| formula | space group | functional | volume [Å³/atom] |
|---|---|---|---|
| C2H20CuLi2N6O22P6 | P-1 | r2SCAN+U+rVV10 | 9.7 |
| monoclinic PtNiCs4As4 | C2/m, #12 | r2SCAN | 33.4 |